Simulation summary

BaZnCd6 (P4/mmm)
functional: PET-MAD-S 1.6 (machine-learned potential)
elastic constant C44: 8.67 GPa
Poisson's ratio (Hill average): 0.373
longitudinal speed of sound in a polycrystal: 2.807 km/s
transverse speed of sound in a polycrystal: 1.264 km/s
elastic Debye temperature: 144.0 K

Ra3MnO5 (I4/mcm)
functional: r2SCAN+U
volume: 18.8 Å³/atom

InAlAs (In fraction 0.6875)/InAlAs (In fraction 0.375) heterojunction grown on InP(001)
functional: HSE06+SOC
electron barrier from the first layer into the second: 0.432 eV
hole barrier from the first layer into the second: 0.175 eV
calculated first layer's gap: 1.003 eV
calculated second layer's gap: 1.611 eV

Ti2Ni2In (P4/mbm)
functional: r²SCAN
mean Bader basin volume (Ti): 10.3 Å³
mean Bader basin volume (Ni): 16.4 Å³
mean Bader basin volume (In): 20.3 Å³

RhV3S6 (P-1)
functional: r²SCAN
largest spin moment within a sphere: 1.43 μB

CaPd3 (I4/mmm)
functional: r²SCAN
permittivity at 633 nm (ε1): 0.49
permittivity at 633 nm (ε2): 20

LiBa2Ag3Bi4 (P4mm)
functional: r²SCAN
calculated band gap: 0.00 eV

sulvanite-type Cu3VSe4, Tb substituting for Cu
functional: r2SCAN with HSE06 band edges
unpaired electrons outside 4f shells (charge +2): 0.00
unpaired electrons outside 4f shells (charge +1): 1
unpaired electrons outside 4f shells (charge 0): 2
unpaired electrons outside 4f shells (charge -1): 3

HgCd2Te2Se (Cmc21), Te vacancy defect
functional: DD-RSH-CAM
remark: further charges may be stable
transition level above valence band (+2/0): 0.82 eV
transition level below conduction band (+2/0): 0.52 eV

AgCd3PS6 (Cc)
functional: r²SCAN
energy above hull: 1 meV/atom
cohesive energy: 3.04 eV/atom
density: 4.33 g/cm³

MgZnSnF6 (P312)
functional: r²SCAN
energy above hull: 58 meV/atom
cohesive energy: 4.19 eV/atom
density: 4.32 g/cm³
formation energy with spin-orbit coupling: -2.881 eV/atom

GeSi3O8 (P3221), electron carriers
functional: r2SCAN+SOC
Seebeck coefficient at 900 K (doping 1e+18 per cm³): -558 μV/K
Seebeck coefficient at 900 K (doping 1e+19 per cm³): -361 μV/K
Seebeck coefficient at 900 K (doping 1e+20 per cm³): -175 μV/K